rhombohedral CdAl₄Sb₄S (R3m), antisite Al on the Cd sublattice, in the growth limit that most favours this defect by r²SCAN+rVV10 with HSE06 band edges => formation energy with Fermi level in mid gap 0.63 eV
monoclinic Cu2GeS3 (Cc), Cu vacancy, site 4a at 0 0.08 0, in the growth that favours it most by r²SCAN with HSE06 band edges => formation energy with Fermi level in mid gap 0.27 eV
tetragonal SiS2 (I-42d), Ti on Si's site, in the growth that favours it most by r²SCAN with HSE06 band edges => formation energy with Fermi level in mid gap 1.01 eV
stannite CuZn₂GaSe₄ (I4̄2m), substitutional Fe on the Zn site, in the growth limit that most favours this defect by r²SCAN with HSE06 band edges (remark: further charges may be stable) => formation energy with Fermi level in mid gap 0.23 eV
type-II clathrate Ge (Fd-3m), Ge vacancy, site 8a at 0.12 0.12 0.12, in the growth that favours it most by r²SCAN with HSE06 band edges (remark: In silicon so small a cell misses the pairing of the vacancy's bonds, so +1 comes out stable, which it isn't, and in r2SCAN the levels were 0.4 eV off) => formation energy with Fermi level in mid gap 3.30 eV
monoclinic LaCuTeS (P2₁/c), substitutional F on the S site, in the growth limit that most favours this defect by r²SCAN with HSE06 band edges => formation energy with Fermi level in mid gap 1.46 eV
tetragonal MgBeS₂ (I4̄2d), substitutional F on the S site, in the growth limit that most favours this defect by r²SCAN with HSE06 band edges => formation energy with Fermi level in mid gap 0.67 eV
tetragonal Hf₃Ni₄Bi₄ (I4̄2m), Ni vacancy, in the growth limit that most favours this defect by r²SCAN with HSE06 band edges => formation energy with Fermi level in mid gap 0.73 eV
trigonal ordered CuGa₀.₅Al₀.₅O₂ (P3̄m1), substitutional N on the O site, 2d position, fractional coordinates 1/3, 2/3, 0.09, growth conditions that best promote this defect by r²SCAN with HSE06 band edges (remark: further charges may be stable) => formation energy with Fermi level in mid gap 2.94 eV
monoclinic CaGa₂O₄, antisite Ca on the Ga sublattice, 4e (0.3, 0.1, 0.89), under optimal growth conditions for forming this defect by r²SCAN with HSE06 band edges (remark: further charges may be stable) => formation energy with Fermi level in mid gap 2.13 eV
tetragonal CuGa₂AsTe₂ (I4̄m2), substitutional Nd on the Cu site, in the growth limit that most favours this defect by r²SCAN+rVV10 with HSE06 band edges (remark: further charges may be stable) => formation energy with Fermi level in mid gap 3.01 eV
La3SbS6 (Cmc21), interstitial H, in the growth that favours it most by r²SCAN+rVV10 with HSE06 band edges (remark: further charges may be stable) => formation energy with Fermi level in mid gap 0.81 eV
monoclinic Ta₂O₃(TeO₃)₂ (P2₁/c), substitutional Sb on the Te site, 4e (0.13, 0.64, 0.82), under optimal growth conditions for forming this defect by r²SCAN with HSE06 band edges => formation energy with Fermi level in mid gap 0.77 eV
C-type Sc₂O₃, substitutional As on the O site, in the growth limit that most favours this defect by r²SCAN with HSE06 band edges (remark: further charges may be stable) => formation energy with Fermi level in mid gap 4.08 eV
zinc blende CdS (F4̄3m), H in an interstitial position, in the growth limit that most favours this defect by r²SCAN with HSE06 band edges (remark: further charges may be stable) => formation energy with Fermi level in mid gap 1.21 eV
GeTa2O6 (Cc), interstitial Ge, in the growth that favours it most by r²SCAN with HSE06 band edges (remark: further charges may be stable) => formation energy with Fermi level in mid gap 1.49 eV
orthorhombic AgBiSCl₂ (Cmcm), substitutional F on the S site, in the growth limit that most favours this defect by r²SCAN with HSE06 band edges => formation energy with Fermi level in mid gap 0.73 eV
monoclinic Cu₂HgGeTe₂Se₂ (C2), substitutional Li on the Hg site, in the growth limit that most favours this defect by r²SCAN+rVV10 with HSE06 band edges => formation energy with Fermi level in mid gap 0.27 eV
rhombohedral Li₄SrP₂ (R3̄m), substitutional Sm on the Sr site, in the growth limit that most favours this defect by r²SCAN with HSE06 band edges => formation energy with Fermi level in mid gap -0.13 eV
2H-CuAlO₂ (P6₃/mmc), Al vacancy, in the growth limit that most favours this defect by r²SCAN with HSE06 band edges (remark: further charges may be stable) => formation energy with Fermi level in mid gap 2.09 eV
orthorhombic YBiO₃ (Pnma), O vacancy, Wyckoff position 8d at (0.18, 0.57, 0.66), chemical potential limit that minimizes the defect formation energy by r²SCAN with HSE06 band edges (remark: further charges may be stable) => formation energy with Fermi level in mid gap 2.41 eV
brannerite-type CdV₂O₆ (C2/m), substitutional Li on the Cd site, in the growth limit that most favours this defect by r²SCAN with HSE06 band edges (remark: further charges may be stable) => formation energy with Fermi level in mid gap 0.74 eV
orthorhombic FeAs₂ (Pnnm), substitutional Te on the As site, in the growth limit that most favours this defect by r²SCAN with HSE06 band edges => formation energy with Fermi level in mid gap 0.52 eV
CaSiN2 (Pbca), S on N's site, site 8c at 0.15 0.72 0.04, in the growth that favours it most by r²SCAN with HSE06 band edges => formation energy with Fermi level in mid gap 2.81 eV